DFT results

Task: estimate the r2SCAN result for Ca2Ni4InGe3 (P-4m2, tetragonal).
Answer: per-atom electron population of the occupied Ge(4s) states 1.5, occupied Ge 4s band center relative to the Fermi level -8.96 eV, per-atom electron population of the occupied Ge(4p) states 3.3 and occupied Ge 4p band center relative to the Fermi level -3.24 eV

Q: What does r2SCAN+rVV10 give for SbNS2Cl6 (Immm, orthorhombic)?
A: The per-atom electron population of the occupied S(3p) states is 3.4, the barycentre of the filled part of the S 3p band referenced to the valence band edge Ev is -3.10 eV, the per-atom electron population of the occupied Cl(3p) states is 5.4 and the barycentre of the filled part of the Cl 3p band referenced to the valence band edge Ev is -1.56 eV.

Q: What does r2SCAN give for Mg2NiGa (P63/mmc)?
A: The per-atom electron population of the occupied Ni(3d) states is 9.0, the occupied Ni 3d band center relative to the Fermi level is -1.75 eV, the per-atom electron population of the occupied Ga(4s) states is 1.5, the occupied Ga 4s band center relative to the Fermi level is -6.53 eV, the per-atom electron population of the occupied Ga(4p) states is 3.2 and the occupied Ga 4p band center relative to the Fermi level is -2.71 eV.

Q: What does r2SCAN+U+rVV10 give for FrNiCl3 (P63/mmc, hexagonal)?
A: The per-atom electron population of the occupied Ni(3d) states is 8.3, the barycentre of the filled part of the Ni 3d band referenced to the valence band edge Ev is -2.88 eV, the per-atom electron population of the occupied Cl(3p) states is 5.6 and the barycentre of the filled part of the Cl 3p band referenced to the valence band edge Ev is -1.58 eV.

Q: What does r2SCAN give for YIn7 (Fm-3m)?
A: The per-atom electron population of the occupied Y(4d) states is 2.3, the occupied Y 4d band center relative to the Fermi level is -2.14 eV, the per-atom electron population of the occupied In(5s) states is 1.2, the occupied In 5s band center relative to the Fermi level is -4.82 eV, the per-atom electron population of the occupied In(5p) states is 1.8 and the occupied In 5p band center relative to the Fermi level is -3.41 eV.

Q: What does r2SCAN give for Pr2InGe2 (P4/mbm, tetragonal)?
A: The per-atom electron population of the occupied Ge(4s) states is 1.3, the occupied Ge 4s band center relative to the Fermi level is -8.55 eV, the per-atom electron population of the occupied Ge(4p) states is 2.8 and the occupied Ge 4p band center relative to the Fermi level is -2.59 eV.

Task: estimate the r2SCAN result for Pt3GeBi2 (Cmcm, orthorhombic).
Answer: per-atom electron population of the occupied Pt(5d) states 9.0, occupied Pt 5d band center relative to the Fermi level -3.54 eV, per-atom electron population of the occupied Ge(4s) states 1.5, occupied Ge 4s band center relative to the Fermi level -9.24 eV, per-atom electron population of the occupied Ge(4p) states 2.7 and occupied Ge 4p band center relative to the Fermi level -4.38 eV

Task: estimate the r2SCAN result for Pt2Cu3Ga (Pmm2, orthorhombic).
Answer: per-atom electron population of the occupied Pt(5d) states 9.1, occupied Pt 5d band center relative to the Fermi level -3.43 eV, per-atom electron population of the occupied Cu(3d) states 9.8, occupied Cu 3d band center relative to the Fermi level -2.68 eV, per-atom electron population of the occupied Ga(4s) states 1.2 and occupied Ga 4s band center relative to the Fermi level -7.71 eV

Q: What does r2SCAN give for Pd3Pt4Zn2 (C2/m, monoclinic)?
A: The per-atom electron population of the occupied Pd(4d) states is 9.4, the occupied Pd 4d band center relative to the Fermi level is -2.89 eV, the per-atom electron population of the occupied Pt(5d) states is 9.0, the occupied Pt 5d band center relative to the Fermi level is -3.19 eV, the per-atom electron population of the occupied Zn(3d) states is 10 and the occupied Zn 3d band center relative to the Fermi level is -7.29 eV.

Task: estimate the r2SCAN+U result for LiMnGeO4 (Imma, orthorhombic).
Answer: per-atom electron population of the occupied Mn(3d) states 4.9, barycentre of the filled part of the Mn 3d band referenced to the valence band edge Ev -4.06 eV, per-atom electron population of the occupied Ge(4s) states 0.6, barycentre of the filled part of the Ge 4s band referenced to the valence band edge Ev -8.55 eV, per-atom electron population of the occupied Ge(4p) states 0.9 and barycentre of the filled part of the Ge 4p band referenced to the valence band edge Ev -5.72 eV

Task: estimate the r2SCAN result for Ca2CoIr2 (Immm).
Answer: per-atom electron population of the occupied Co(3d) states 7.7, occupied Co 3d band center relative to the Fermi level -2.61 eV, per-atom electron population of the occupied Ir(5d) states 8.3 and occupied Ir 5d band center relative to the Fermi level -2.84 eV

Task: estimate the r2SCAN+U result for Cu2CoFe3(PO4)6 (P1, triclinic).
Answer: per-atom electron population of the occupied Cu(3d) states 9.1, occupied Cu 3d band center relative to the Fermi level -3.55 eV, per-atom electron population of the occupied Co(3d) states 6.7, occupied Co 3d band center relative to the Fermi level -4.83 eV, per-atom electron population of the occupied Fe(3d) states 5.6 and occupied Fe 3d band center relative to the Fermi level -5.81 eV

Task: estimate the r2SCAN result for Ba2Au3Sn4Ge (P-4m2, tetragonal).
Answer: per-atom electron population of the occupied Ba(5p) states 6.0, occupied Ba 5p band center relative to the Fermi level -13.90 eV, per-atom electron population of the occupied Au(5d) states 9.7, occupied Au 5d band center relative to the Fermi level -4.89 eV, per-atom electron population of the occupied Sn(5s) states 1.6 and occupied Sn 5s band center relative to the Fermi level -7.30 eV

Q: What does r2SCAN+rVV10 give for SnSiS3 (P21/c, monoclinic)?
A: The per-atom electron population of the occupied Sn(5s) states is 1.9, the barycentre of the filled part of the Sn 5s band referenced to the valence band edge Ev is -5.08 eV, the per-atom electron population of the occupied Sn(5p) states is 1.6, the per-atom electron population of the occupied Si(3p) states is 2.2, the per-atom electron population of the occupied S(3p) states is 4.6 and the barycentre of the filled part of the S 3p band referenced to the valence band edge Ev is -3.03 eV.

Task: estimate the r2SCAN+rVV10 result for C16H16N2O5S (P21, monoclinic).
Answer: per-atom electron population of the occupied C(2p) states 2.8, barycentre of the filled part of the C 2p band referenced to the valence band edge Ev -4.47 eV, per-atom electron population of the occupied H(1s) states 0.7, barycentre of the filled part of the H 1s band referenced to the valence band edge Ev -5.23 eV, per-atom electron population of the occupied O(2p) states 4.6 and barycentre of the filled part of the O 2p band referenced to the valence band edge Ev -3.41 eV

Task: estimate the r2SCAN result for RhPd2Au (R-3m, rhombohedral).
Answer: per-atom electron population of the occupied Rh(4d) states 8.1, occupied Rh 4d band center relative to the Fermi level -2.56 eV, per-atom electron population of the occupied Pd(4d) states 9.3, occupied Pd 4d band center relative to the Fermi level -2.61 eV, per-atom electron population of the occupied Au(5d) states 9.7 and occupied Au 5d band center relative to the Fermi level -4.27 eV